DFT results

Crystal & Symmetry & System & Functional & Result \\
\hline
GaAlP2 & R3m & -3.6% biaxial strain in the (0001) plane & DFT (LDA) & strain energy 34.56 meV/atom; avg. in-plane stress (+ = tension) -8.125 GPa \\
β-lithium antimonide & - & -0.5% strain applied along the [111] axis & DFT (PBEsol) & strain energy 0.177 meV/atom; tension-positive uniaxial stress -0.516 GPa \\